| Formula | Space group | Method | Remark | Result |
|---|---|---|---|---|
| Ca2GeSe3 | Immm | HSE06 + SOC | - | electrical conductivity per relaxation time σ/τ of the undoped material at 900 K 0.00035 ×10¹⁸ per Ω m s |
| Bi2Mg6NP | Fm-3m | HSE06 + SOC | - | electrical conductivity per relaxation time σ/τ of the undoped material at 300 K 6.7e-06 ×10¹⁸ per Ω m s; electrical conductivity per relaxation time σ/τ of the undoped material at 600 K 0.0097 ×10¹⁸ per Ω m s; electrical conductivity per relaxation time σ/τ of the undoped material at 900 K 0.15 ×10¹⁸ per Ω m s |
| AlCo2SbTa2 | I-42d | HSE06 + SOC | - | electrical conductivity per relaxation time σ/τ of the undoped material at 600 K 2.4e-05 ×10¹⁸ per Ω m s; electrical conductivity per relaxation time σ/τ of the undoped material at 900 K 0.0035 ×10¹⁸ per Ω m s |
| O4RhSb | I41md | r²SCAN + SOC | The undoped crystal's own electrons and holes change the coefficient by 10 μV/K or more up to 10¹⁸ per cm³ at 600 K and up to 10²⁰ at 900 K, and the second set's often at heavier doping and lower temperature too. Those values, of which some even have their sign reversed, hang on the gap, and on giving electrons and holes the same relaxation time. r2SCAN usually makes a gap too narrow. HSE06 gives these bands a gap of 1.98 eV | relaxation-time-normalized electrical conductivity of the undoped crystal parallel to the a axis at 600 K 0.010 ×10¹⁸ per Ω m s; relaxation-time-normalized electrical conductivity of the undoped crystal parallel to the a axis at 900 K 0.19 ×10¹⁸ per Ω m s; σ_cc/τ at zero doping and T = 600 K 0.0065 ×10¹⁸ per Ω m s; σ_cc/τ at zero doping and T = 900 K 0.13 ×10¹⁸ per Ω m s |
| Se2Te | C2 | r²SCAN + SOC | The undoped crystal's own electrons and holes change the coefficient by 10 μV/K or more up to 10¹⁹ per cm³ at 900 K, and the second set's often at heavier doping and lower temperature too. Those values hang on the gap, and on giving electrons and holes the same relaxation time. r2SCAN usually makes a gap too narrow. HSE06 gives these bands a gap of 1.05 eV | electrical conductivity per relaxation time σ/τ of the undoped material at 600 K 0.0099 ×10¹⁸ per Ω m s; electrical conductivity per relaxation time σ/τ of the undoped material at 900 K 0.19 ×10¹⁸ per Ω m s |
| BCErNi | P4/nmm | r²SCAN + SOC | The undoped crystal's own electrons and holes change the coefficient by 10 μV/K or more up to 10²¹ per cm³ at 300 K, up to 10²¹ at 600 K and up to 10²¹ at 900 K, and the second set's often at heavier doping and lower temperature too. Those values, of which some even have their sign reversed, hang on the overlap, and on giving electrons and holes the same relaxation time. r2SCAN can close a real gap | relaxation-time-normalized electrical conductivity of the undoped crystal parallel to the a axis at 300 K 260 ×10¹⁸ per Ω m s; relaxation-time-normalized electrical conductivity of the undoped crystal parallel to the a axis at 600 K 250 ×10¹⁸ per Ω m s; relaxation-time-normalized electrical conductivity of the undoped crystal parallel to the a axis at 900 K 250 ×10¹⁸ per Ω m s; σ_cc/τ at zero doping and T = 300 K 260 ×10¹⁸ per Ω m s; σ_cc/τ at zero doping and T = 600 K 250 ×10¹⁸ per Ω m s; σ_cc/τ at zero doping and T = 900 K 250 ×10¹⁸ per Ω m s |
| GaTe3Y | Ama2 | r²SCAN + SOC | The undoped crystal's own electrons and holes change the coefficient by 10 μV/K or more up to 10¹⁸ per cm³ at 600 K and up to 10¹⁹ at 900 K, and the second set's often at heavier doping and lower temperature too. Those values hang on the gap, and on giving electrons and holes the same relaxation time. r2SCAN usually makes a gap too narrow. HSE06 gives these bands a gap of 0.84 eV | σ_cc/τ at zero doping and T = 300 K 4.3e-05 ×10¹⁸ per Ω m s; σ_cc/τ at zero doping and T = 600 K 0.017 ×10¹⁸ per Ω m s; σ_cc/τ at zero doping and T = 900 K 0.17 ×10¹⁸ per Ω m s |
| LaNb7O12 | P21/c | r²SCAN + SOC | The undoped crystal's own electrons and holes change the coefficient by 10 μV/K or more up to 10¹⁹ per cm³ at 600 K and up to 10²⁰ at 900 K, and the second set's often at heavier doping and lower temperature too. Those values hang on the gap, and on giving electrons and holes the same relaxation time. r2SCAN usually makes a gap too narrow. In the DFT code and without spin-orbit coupling, HSE06 gives these bands a gap of 1.21 eV | electrical conductivity per relaxation time σ/τ of the undoped material in its most conductive direction at 300 K 3.1e-05 ×10¹⁸ per Ω m s; electrical conductivity per relaxation time σ/τ of the undoped material in its most conductive direction at 600 K 0.020 ×10¹⁸ per Ω m s; electrical conductivity per relaxation time σ/τ of the undoped material in its most conductive direction at 900 K 0.18 ×10¹⁸ per Ω m s; undoped conductivity-to-relaxation-time ratio in the second most conductive principal direction at 300 K 1.8e-05 ×10¹⁸ per Ω m s; undoped conductivity-to-relaxation-time ratio in the second most conductive principal direction at 600 K 0.015 ×10¹⁸ per Ω m s; undoped conductivity-to-relaxation-time ratio in the second most conductive principal direction at 900 K 0.15 ×10¹⁸ per Ω m s |